Boltzmann equation in r2SCAN+U predicts that Na2Mn3O7 (P-1) has a relative contribution of phonon coherences to the lattice thermal conductivity at 300 K (BTE, r2SCAN+U) of 6.61 % and an average phonon linewidth-to-frequency ratio at 300 K from the Boltzmann transport equation with r2SCAN+U of 1.46 %.
Boltzmann equation in r2SCAN+U predicts that Ca2Ti3O8 (C2/m) has a relative contribution of phonon coherences to the lattice thermal conductivity at 300 K (BTE, r2SCAN+U) of 15.27 %, a κ_L,max/κ_L,min at 300 K from the r²SCAN+U phonon BTE of 1.36, a minimum over directions of the lattice thermal conductivity κ_l at 300 K from Boltzmann transport using r2SCAN with a Hubbard U correction of 3.93 W/(m·K), an average phonon linewidth-to-frequency ratio at 300 K from the Boltzmann transport equation with r2SCAN+U of 4.83 % and an average κ_lat (r2SCAN+U, 300 K) of 4.57 W/(m·K).